{"formula": "chalcopyrite ZnSnAs2", "sg": "I-42d", "xc": "r2SCAN+rVV10 with the gap of HSE06, with independent particles", "Im(ñ) of the film at 365 nm": 1.34, "optical constant n of the film at a wavelength of 365 nm": 3.41}